Computed values

Task: estimate the MACE-MPA-0 (machine-learned potential) result for AlY3C [Pm-3m].
Answer: volume of the unit cell 115.2 Å³ and number of atoms in the cell 5